DFT results

* AgZnF6 (R-3, No. 148): r2SCAN hole effective mass in the ab plane 3.6 m_0, effective mass of holes in the c direction 3.1 m_0
* Sr2Bi2Se5 (P-3m1, No. 164): r2SCAN+rVV10 hole effective mass in the ab plane 0.56 m_0, effective mass of holes in the c direction 15 m_0
* Na3TiCl7 (Cm, No. 8): r2SCAN+rVV10 effective mass of holes in the [101] direction 0.71 m_0
* Sr2AuAs (R-3m): r2SCAN+rVV10 hole effective mass in the ab plane 1.9 m_0, effective mass of holes in the c direction 0.44 m_0
* DyYN2 (P4/mmm): r2SCAN hole effective mass in the ab plane 0.48 m_0, effective mass of holes in the c direction 0.50 m_0
* V3P6O20 (C222_1, No. 20): r2SCAN+U b-axis hole effective mass 16 m_0, hole effective mass along the a axis 18 m_0, effective mass of holes in the c direction 49 m_0
* Os3Al2Si3 (P-1, No. 2): r2SCAN hole mass 20° off [1−10] 0.19 m_0, m_h* (11° from c) 0.38 m_0, hole eff. mass (15° from bc-plane normal) 0.80 m_0
* C16H13BrN4O4S (P-1, No. 2): r2SCAN+rVV10 hole mass 10° off [101] 3.9 m_0, effective mass of holes at 24° to the b-axis 11 m_0, hole eff. mass (21° from bc-plane normal) 21 m_0
* C11H10Cl2N4OZn (Fdd2, No. 43): r2SCAN+rVV10 hole effective mass along the a axis 4.4 m_0
* CH8BeF4LiNO (P2_1/c, No. 14): r2SCAN+rVV10 b-axis hole effective mass 9.2 m_0
* SrNiF5 (C2/c, No. 15): r2SCAN+U effective mass of holes in the c direction 0.96 m_0, b-axis hole effective mass 8.4 m_0
* BaHfN2 (I-42d, No. 122): r2SCAN hole effective mass in the ab plane 0.72 m_0, effective mass of holes in the c direction 1.6 m_0
* BaZrWO6 (P-31c, No. 163): r2SCAN hole effective mass in the ab plane 1.3 m_0, effective mass of holes in the c direction 1.6 m_0
* Ca4CdO5 (C2/m, No. 12): r2SCAN b-axis hole effective mass 3.0 m_0, m_h* (2° from c) 3.1 m_0, hole eff. mass (2° from bc-plane normal) 3.7 m_0
* Ga4Sb3As (I-42m): r2SCAN+rVV10 hole effective mass in the ab plane 0.31 m_0, effective mass of holes in the c direction 0.31 m_0
* Ra2LaCu2CoO7 (Pmmm, No. 47): r2SCAN+U b-axis hole effective mass 0.48 m_0, hole effective mass along the a axis 0.53 m_0
* Rb3LiMn2Br8 (P-3m1, No. 164): r2SCAN+U+rVV10 hole effective mass in the ab plane 1.3 m_0, effective mass of holes in the c direction 12 m_0
* C14H13BClF2N3O (P-1, No. 2): r2SCAN+rVV10 m_h* (5° from c) 1.4 m_0, hole eff. mass (3° from bc-plane normal) 4.9 m_0, hole effective mass at 6° from the normal to the ac plane 13 m_0
* K3NaU3S8 (R-3m, No. 166): r2SCAN+rVV10 hole effective mass in the ab plane 5.3 m_0
* Sr4CaCr2O6S2 (P-4m2, No. 115): r2SCAN hole effective mass in the ab plane 2.6 m_0
* Li6Mn2O7 (P-1, No. 2): r2SCAN+U hole mass 13° off [1−1−1] 2.8 m_0, hole mass 9° off [01−1] 7.8 m_0, hole mass 16° off [110] 11 m_0
* Mn3SBr7 (P3): r2SCAN+U+rVV10 hole effective mass in the ab plane 1.3 m_0, effective mass of holes in the c direction 3.3 m_0
* CaGe2Br6 (C2/m): r2SCAN+rVV10 b-axis hole effective mass 1.3 m_0, hole mass 5° off [10−1] 1.4 m_0, hole mass 19° off [101] 2.0 m_0
* Ac2CoPuO8 (P-1, No. 2): r2SCAN+U hole effective mass at 14° from the normal to the ac plane 3.1 m_0, effective hole mass along a direction 6° from the a axis 5.4 m_0, hole mass 4° off the ab-plane normal 13 m_0